DFT results

formula	symmetry	system	functional	remark	result
cubic K₃SbS₄	#217	no spin	HSEsol	-	theoretical bandgap 3.39 eV
VCrCo6	P-6m2	-	r²SCAN	-	μ_0M_s 0.46 T; spin polarization P at the Fermi energy -64 %
Hf2MnAl3	P63/mmc	-	r²SCAN	-	Hf 5d PDOS at EF (states/eV/Hf atom) 0.81; Mn 3d PDOS at EF (states/eV/Mn atom) 0.58; Al 3p PDOS at EF (states/eV/Al atom) 0.11
triclinic MoCuO₄	#2	-	r2SCAN and HSE06	-	total (electronic + ionic) dielectric constant 10.2
hexagonal Cr₂Cs₃Cl₉	#194	-	r2SCAN+U+rVV10 and HSE06	-	band center of the strongest IR absorption 354 cm^-1; IIR of the strongest band 651 km/mol; ΣI_IR 1467 km/mol; ωLO,max 374 cm^-1
Tb2GeB2O8	Pbcn	-	r²SCAN	-	mh* along c 2.8 m_0; hole effective mass along b 4.1 m_0; hole effective mass along a 24 m_0
CuAl5	P4/mmm	-	r²SCAN	-	⟨q_Bader⟩(Cu) -1.29 e; ⟨q_Bader⟩(Al) 0.26 e
VSi17N24	Pm	-	r²SCAN	-	incompressibility 249 GPa
orthorhombic SnMgPr	#62	-	r²SCAN	-	elastic tensor component C44 41.6 GPa; elastic tensor component C55 36.5 GPa; elastic tensor component C66 51.7 GPa
monoclinic Be₂Ge₂AsP₃	#5	Yb incorporated on the Ge sublattice	r2SCAN with HSE06 band edges	further charges may be stable	no. of unpaired e⁻ (charge -1) 1
monoclinic Tc₈AlLi₅N₁₆	#12	-	r2SCANh	-	density ρ 6.34 g/cm³; formation energy ΔEcp relative to the most competing phases 47 meV atom⁻¹
cubic Ti₄Cu₃LaO₁₂	#204	-	r2SCAN+U	-	ε2 at 0.5 eV excluding the intraband (Drude) term 0.03; ε2 at 0.75 eV excluding the intraband (Drude) term 0.79; ε2 at 1 eV excluding the intraband (Drude) term 1.0; ε2 at 1.25 eV excluding the intraband (Drude) term 0.98; ε2 at 1.5 eV excluding the intraband (Drude) term 0.52; ε2 at 2 eV excluding the intraband (Drude) term 0.77